Calculated properties

HSE06 with spin–orbit coupling gives Cd0.75Zn0.25S/Mg0.9375Zn0.0625S, pseudomorphic on Cd0.75Zn0.25S(001) a conduction band offset (Mg0.9375Zn0.0625S relative to Cd0.75Zn0.25S) of 1.180 eV, a valence band offset (Cd0.75Zn0.25S relative to Mg0.9375Zn0.0625S) of 0.797 eV, a theoretical bandgap of Cd0.75Zn0.25S of 2.310 eV and a theoretical bandgap of Mg0.9375Zn0.0625S of 4.286 eV.
HSE06 with spin–orbit coupling predicts that GaAs/Ga0.8125Al0.1875As, pseudomorphic on Ga0.8125Al0.1875As(110) has a conduction band offset (Ga0.8125Al0.1875As relative to GaAs) of 0.124 eV, a valence band offset (GaAs relative to Ga0.8125Al0.1875As) of 0.109 eV, a theoretical bandgap of GaAs of 1.297 eV and a theoretical bandgap of Ga0.8125Al0.1875As of 1.530 eV.
HSE06 with spin–orbit coupling predicts that In0.75Al0.25P/GaAs0.875P0.125 on GaAs(001) has a conduction band offset (GaAs0.875P0.125 relative to In0.75Al0.25P) of -0.136 eV, a valence band offset (In0.75Al0.25P relative to GaAs0.875P0.125) of -0.466 eV, a theoretical bandgap of In0.75Al0.25P of 2.002 eV and a theoretical bandgap of GaAs0.875P0.125 of 1.401 eV.
a dielectric-dependent hybrid with spin–orbit coupling predicts that SrSnO3/KSb0.5Nb0.5O3, pseudomorphic on SrSnO3(001) (remark: this method failed a lab check: barrier for electrons) has a conduction band offset (KSb0.5Nb0.5O3 relative to SrSnO3) of 0.165 eV.
HSE06 with spin–orbit coupling gives Ge/Si0.28125Ge0.71875 on Ge(001) a conduction band offset (Si0.28125Ge0.71875 relative to Ge) of -0.114 eV, a valence band offset (Ge relative to Si0.28125Ge0.71875) of 0.172 eV, a theoretical bandgap of Ge of 0.716 eV and a theoretical bandgap of Si0.28125Ge0.71875 of 0.774 eV.
a dielectric-dependent hybrid with spin–orbit coupling gives Sr0.5Pb0.5Sn0.75Ti0.25O3/La0.5Bi0.5In0.5Lu0.5O3, pseudomorphic on Sr0.5Pb0.5Sn0.75Ti0.25O3(001) (remark: this method failed a lab check: barrier for electrons) a conduction band offset (La0.5Bi0.5In0.5Lu0.5O3 relative to Sr0.5Pb0.5Sn0.75Ti0.25O3) of 0.412 eV.
HSE06 with spin–orbit coupling predicts that Al0.3125Ga0.6875As0.875Sb0.125/AlAs0.5P0.1875Sb0.3125 on GaAs(001) has a conduction band offset (AlAs0.5P0.1875Sb0.3125 relative to Al0.3125Ga0.6875As0.875Sb0.125) of -0.290 eV, a valence band offset (Al0.3125Ga0.6875As0.875Sb0.125 relative to AlAs0.5P0.1875Sb0.3125) of 0.148 eV, a theoretical bandgap of Al0.3125Ga0.6875As0.875Sb0.125 of 1.479 eV and a theoretical bandgap of AlAs0.5P0.1875Sb0.3125 of 1.337 eV.
HSE06 with spin–orbit coupling gives Ge/GaAs0.0625P0.8125Sb0.125, pseudomorphic on Ge(110) (remark: this method failed a lab check: barrier for electrons) a conduction band offset (GaAs0.0625P0.8125Sb0.125 relative to Ge) of 0.223 eV.
HSE06 with spin–orbit coupling gives Al0.0625In0.9375P/In0.8125Al0.1875As0.3125P0.6875, pseudomorphic on InP(001) a conduction band offset (In0.8125Al0.1875As0.3125P0.6875 relative to Al0.0625In0.9375P) of 0.0162 eV, a valence band offset (Al0.0625In0.9375P relative to In0.8125Al0.1875As0.3125P0.6875) of -0.0862 eV, a theoretical bandgap of Al0.0625In0.9375P of 1.48 eV and a theoretical bandgap of In0.8125Al0.1875As0.3125P0.6875 of 1.41 eV.
a dielectric-dependent hybrid with spin–orbit coupling gives La0.5Y0.5Al0.5In0.5O3/LaAl0.75Y0.25O3 on SrTiO3(001) (remark: this method failed a lab check: barrier for electrons) a conduction band offset (LaAl0.75Y0.25O3 relative to La0.5Y0.5Al0.5In0.5O3) of 0.245 eV.
HSE06 with spin–orbit coupling gives Si/Ge on Si(001) a conduction band offset (Ge relative to Si) of 0.394 eV, a valence band offset (Si relative to Ge) of -1.06 eV, a theoretical bandgap of Si of 1.12 eV and a theoretical bandgap of Ge of 0.457 eV. As measured, the interface of Ge with Si has a conduction band offset of 0.16 eV (in size, average, amorphous or crystalline overlayers on (111), photoemission). As measured, the interface of Si with Ge has a valence band offset of 0.74 eV (Ge's edge is the higher, (100) face, pseudomorphic, strained Ge on Si substrate; derived using calculated deformation potentials, core-level photoemission).
HSE06 with spin–orbit coupling gives Si0.875Ge0.03125Sn0.09375/Ge0.625Si0.375, pseudomorphic on Si(110) a conduction band offset (Ge0.625Si0.375 relative to Si0.875Ge0.03125Sn0.09375) of 0.264 eV, a valence band offset (Si0.875Ge0.03125Sn0.09375 relative to Ge0.625Si0.375) of -0.216 eV, a theoretical bandgap of Si0.875Ge0.03125Sn0.09375 of 0.527 eV and a theoretical bandgap of Ge0.625Si0.375 of 0.575 eV.
HSE06 with spin–orbit coupling predicts that GaAs/In0.4375Al0.3125Ga0.25As, pseudomorphic on GaAs(001) has a conduction band offset (In0.4375Al0.3125Ga0.25As relative to GaAs) of -0.078 eV, a valence band offset (GaAs relative to In0.4375Al0.3125Ga0.25As) of 0.021 eV, a theoretical bandgap of GaAs of 1.304 eV and a theoretical bandgap of In0.4375Al0.3125Ga0.25As of 1.247 eV.
a dielectric-dependent hybrid with spin–orbit coupling predicts that β-Al0.5Ga1.5O3/β-Al1.5In0.5O3 on β-AlGaO3(001) has a conduction band offset (β-Al1.5In0.5O3 relative to β-Al0.5Ga1.5O3) of 0.288 eV, a theoretical bandgap of β-Al0.5Ga1.5O3 of 5.659 eV and a theoretical bandgap of β-Al1.5In0.5O3 of 6.143 eV.
HSE06 with spin–orbit coupling gives Ge/GaSb0.0625As0.9375, pseudomorphic on Ge(110) (remark: this method failed a lab check: barrier for electrons) a conduction band offset (GaSb0.0625As0.9375 relative to Ge) of -0.032 eV.
HSE06 with spin–orbit coupling gives In0.5625Al0.0625Ga0.375As/AlSb0.8125As0.1875, pseudomorphic on InP(001) a conduction band offset (AlSb0.8125As0.1875 relative to In0.5625Al0.0625Ga0.375As) of 0.836 eV, a valence band offset (In0.5625Al0.0625Ga0.375As relative to AlSb0.8125As0.1875) of -0.330 eV, a theoretical bandgap of In0.5625Al0.0625Ga0.375As of 0.691 eV and a theoretical bandgap of AlSb0.8125As0.1875 of 1.20 eV.